Computed values

ZnCoO3 (P-1) by r2SCAN+U => energy above the hull (EAH) 142 meV atom⁻¹, mass per unit volume 6.05 g/cc
hexagonal Sc2O2Se (P63/mmc) by r2SCAN => energy above the hull (EAH) 0.0 meV atom⁻¹, cohesive energy 6.48 eV per atom, mass per unit volume 4.66 g/cc
monoclinic SrHI2 (C2/m) by r2SCAN+rVV10 => energy above the hull (EAH) 16 meV atom⁻¹, cohesive energy 3.24 eV per atom, mass per unit volume 4.07 g/cc, spin-orbit-corrected formation energy per atom -1.429 eV per atom
monoclinic Cm2Br5 (P21/m) by r2SCAN+rVV10 => energy above the hull (EAH) 0.0 meV atom⁻¹, cohesive energy 4.21 eV per atom, mass per unit volume 7.08 g/cc, total magnetic moment 0.00 μB per formula unit, spin-orbit-corrected formation energy per atom -1.938 eV per atom
monoclinic InHCl4 (C2/c) by r2SCAN+rVV10 => energy above the hull (EAH) 55 meV atom⁻¹, cohesive energy 2.83 eV per atom, mass per unit volume 2.67 g/cc
Mg2(SO3)(SO4) (P-1) by r2SCAN => energy above the hull (EAH) 104 meV atom⁻¹, cohesive energy 4.66 eV per atom, mass per unit volume 2.64 g/cc
orthorhombic Mg(OH)F (Pnma) by r2SCAN => energy above the hull (EAH) 0.0 meV atom⁻¹, cohesive energy 4.56 eV per atom, mass per unit volume 2.79 g/cc [measured: Mg(OH)F (phase not stated): density 2.743 g/cm³ (X-ray density, X-ray cell volume)]
monoclinic RaFe2Se3 (Pm) by r2SCAN+rVV10 => energy above the hull (EAH) 0.0 meV atom⁻¹, cohesive energy 4.35 eV per atom, mass per unit volume 6.24 g/cc, spin-orbit-corrected formation energy per atom -1.074 eV per atom
rhombohedral K2SrCdI6 (R3) by r2SCAN+rVV10 => energy above the hull (EAH) 55 meV atom⁻¹, cohesive energy 2.81 eV per atom, mass per unit volume 4.02 g/cc, spin-orbit-corrected formation energy per atom -1.409 eV per atom
C22H8F8I4 (P-1) by r2SCAN+rVV10 => energy above the hull (EAH) 352 meV atom⁻¹, cohesive energy 5.08 eV per atom, mass per unit volume 2.68 g/cc, spin-orbit-corrected formation energy per atom -0.286 eV per atom
tetragonal Nb2WO6 (P42/mnm) by r2SCAN+U => energy above the hull (EAH) 82 meV atom⁻¹, mass per unit volume 7.23 g/cc
tetragonal Tl2AgAsCl6 (I4/m) by r2SCAN+rVV10 => energy above the hull (EAH) 13 meV atom⁻¹, cohesive energy 2.86 eV per atom, mass per unit volume 5.14 g/cc, spin-orbit-corrected formation energy per atom -0.937 eV per atom